Simulation summary

Sc₅Y (space group Cm); DFT-r2SCAN; C11: 103 GPa; C12: 24.9 GPa; C13: 28.8 GPa; C22: 99.1 GPa; C23: 35.9 GPa; C33: 96.4 GPa
ordered PdGa₀.₅Al₀.₅ (space group P2₁); DFT-r2SCAN; C44: 61.2 GPa; C55: 60.8 GPa; C66: 60.8 GPa; C15: -0.8 GPa; C25: -2.2 GPa; C35: -1.8 GPa
AgLiO₄S (space group I-4); DFT-r2SCAN; C16: 0.7 GPa
FeSi4As4 (space group P1); DFT-r2SCAN; C11: 186 GPa; C12: 49.9 GPa; C13: 65.7 GPa; C22: 208 GPa; C23: 36.2 GPa; C33: 198 GPa